Computed values

## trigonal LiBF₄ [P3₁21]
DFT-r2SCAN results
remark: signs depend on the cell's orientation
piezo constant e11: 0.08 C m⁻²
piezo constant e14: -0.07 C m⁻²